| Compound | Symmetry | Theory | Result |
|---|---|---|---|
| CaCu<sub>3</sub>O<sub>12</sub>Sn<sub>4</sub> | Im-3 | r2SCAN | rms displacement along one axis at 0 K (Ca) 0.056 Å; rms displacement along one axis at 0 K (Cu) 0.039 Å; rms displacement along one axis at 0 K (Sn) 0.029 Å; rms displacement along one axis at 0 K (O) 0.056 Å |
| ordered ZnSe<sub>0.75</sub>S<sub>0.25</sub> | R3m | r2SCAN | rms displacement along one axis at 0 K (Zn) 0.048 Å; rms displacement along one axis at 0 K (Se) 0.042 Å; rms displacement along one axis at 0 K (S) 0.050 Å |
| CoLaNaO<sub>6</sub>W | P2<sub>1</sub> | r2SCAN+U | rms displacement along one axis at 0 K (Na) 0.072 Å; rms displacement along one axis at 0 K (La) 0.033 Å; rms displacement along one axis at 0 K (Co) 0.039 Å; rms displacement along one axis at 0 K (W) 0.027 Å; rms displacement along one axis at 0 K (O) 0.058 Å |
| Rb2MgTe2 | Ibam | r2SCAN+rVV10 | rms displacement along one axis at 0 K (Rb) 0.058 Å; rms displacement along one axis at 0 K (Mg) 0.062 Å; rms displacement along one axis at 0 K (Te) 0.047 Å |
| Ag<sub>2</sub>F<sub>8</sub>RuSr | P2/m | r2SCAN | rms displacement along one axis at 0 K (Ag) 0.049 Å; rms displacement along one axis at 0 K (Sr) 0.045 Å; rms displacement along one axis at 0 K (Ru) 0.036 Å; rms displacement along one axis at 0 K (F) 0.068 Å |
| CaNi<sub>3</sub>O<sub>14</sub>P<sub>4</sub> | P2<sub>1</sub>/c | r2SCAN+U | rms displacement along one axis at 0 K (Ca) 0.053 Å; rms displacement along one axis at 0 K (Ni) 0.040 Å; rms displacement along one axis at 0 K (P) 0.039 Å; rms displacement along one axis at 0 K (O) 0.056 Å |
| SrCdB2O5 | C2/c | r2SCAN | rms displacement along one axis at 0 K (Sr) 0.041 Å; rms displacement along one axis at 0 K (Cd) 0.038 Å; rms displacement along one axis at 0 K (B) 0.054 Å; rms displacement along one axis at 0 K (O) 0.060 Å |
| Zn3V2O8 | Cmce | r2SCAN | rms displacement along one axis at 0 K (Zn) 0.043 Å; rms displacement along one axis at 0 K (V) 0.037 Å; rms displacement along one axis at 0 K (O) 0.057 Å |
| GeMg<sub>2</sub>P<sub>4</sub>Sn | I-4 | r2SCAN | rms displacement along one axis at 0 K (Mg) 0.060 Å; rms displacement along one axis at 0 K (Sn) 0.038 Å; rms displacement along one axis at 0 K (Ge) 0.041 Å; rms displacement along one axis at 0 K (P) 0.051 Å |
| MgScSe<sub>4</sub>Y | Imma | r2SCAN+rVV10 | rms displacement along one axis at 0 K (Y) 0.042 Å; rms displacement along one axis at 0 K (Mg) 0.060 Å; rms displacement along one axis at 0 K (Sc) 0.049 Å; rms displacement along one axis at 0 K (Se) 0.044 Å |
| CoO<sub>6</sub>Sc<sub>2</sub>Ti | R3 | r2SCAN+U | rms displacement along one axis at 0 K (Co) 0.041 Å; rms displacement along one axis at 0 K (Sc) 0.041 Å; rms displacement along one axis at 0 K (Ti) 0.038 Å; rms displacement along one axis at 0 K (O) 0.054 Å |
| high-temperature germanium(IV) sulfide | - | r2SCAN+rVV10 | rms displacement along one axis at 0 K (Ge) 0.046 Å; rms displacement along one axis at 0 K (S) 0.061 Å |
| Ag<sub>6</sub>F<sub>12</sub>Zn | R-3 | r2SCAN | rms displacement along one axis at 0 K (Ag) 0.044 Å; rms displacement along one axis at 0 K (Zn) 0.042 Å; rms displacement along one axis at 0 K (F) 0.073 Å |
| OZr<sub>3</sub> | P6<sub>3</sub>22 | r2SCAN | rms displacement along one axis at 0 K (Zr) 0.036 Å; rms displacement along one axis at 0 K (O) 0.053 Å |
| CuRbS<sub>4</sub>Y<sub>2</sub> | Cmcm | r2SCAN | rms displacement along one axis at 0 K (Rb) 0.049 Å; rms displacement along one axis at 0 K (Y) 0.040 Å; rms displacement along one axis at 0 K (Cu) 0.051 Å; rms displacement along one axis at 0 K (S) 0.052 Å |
| apatite-type BrO<sub>12</sub>Sr<sub>5</sub>V<sub>3</sub> | - | r2SCAN | rms displacement along one axis at 0 K (Sr) 0.043 Å; rms displacement along one axis at 0 K (V) 0.040 Å; rms displacement along one axis at 0 K (O) 0.066 Å; rms displacement along one axis at 0 K (Br) 0.048 Å |
| Ag<sub>2</sub>GeHgSeTe<sub>3</sub> | Cm | r2SCAN+rVV10 | rms displacement along one axis at 0 K (Ag) 0.057 Å; rms displacement along one axis at 0 K (Hg) 0.050 Å; rms displacement along one axis at 0 K (Ge) 0.045 Å; rms displacement along one axis at 0 K (Te) 0.044 Å; rms displacement along one axis at 0 K (Se) 0.048 Å |
| Cr<sub>2</sub>O<sub>8</sub>Sr<sub>3</sub>Y | P1 | r2SCAN+U | rms displacement along one axis at 0 K (Sr) 0.038 Å; rms displacement along one axis at 0 K (Y) 0.037 Å; rms displacement along one axis at 0 K (Cr) 0.035 Å; rms displacement along one axis at 0 K (O) 0.058 Å |
| Na2Ta4O11 | R-3c | r2SCAN | rms displacement along one axis at 0 K (Na) 0.075 Å; rms displacement along one axis at 0 K (Ta) 0.028 Å; rms displacement along one axis at 0 K (O) 0.056 Å |